Cu-Al compound Cu₃Al (space group Pmmn, #59), (1 0 0) face, slab: large by BEEF-vdW, on RPBE's structures -> S adsorption energy (BEEF-vdW) -1.32 eV